Calculated properties

Calculations on orthorhombic SrSn2O3 (Pcca) with r²SCAN+rVV10 yield a rate of change of the band gap with pressure of -282 meV/GPa, a calculated hydrostatic deformation potential of the gap (dE_g/dlnV) of 4.30 eV, a calculated hydrostatic deformation potential of the lowest direct gap (dE/d ln V) of 4.79 eV and a bulk modulus of 15.2 GPa.